Calculated properties

Task: estimate the r2SCAN result for RuTi₂V₂ (I4/mmm).
Answer: interband ε2 (3 eV) 20 and interband ε2 (5 eV) 10

Task: estimate the r2SCAN result for half-Heusler AuSnY(110) (F-43m) (top layer AuSnY, then AuSnY, from the bulk band edges).
Answer: surface ionization energy 4.0 eV

Task: estimate the r2SCAN+U result for CrO₄VZn (Imma).
Answer: effective density of valence states at 300 K 9.3e+19 per cm³, distance to the next valence band of its spin 0.03 eV and distance to the valence top of the other spin 0.75 eV

Q: What does r2SCAN+rVV10 shifted to the HSE06 gap give for Ca₆N₂Te₃ (I4/mmm)?
A: The refractive index at long wavelengths is 2.39, the electronic permittivity is 5.73, the refractive index at 589 nm is 2.65, the birefringence at long wavelengths is 0.084, the birefringence at 589 nm is 0.234 and the onset of direct absorption at 1 per μm is 2.17 eV.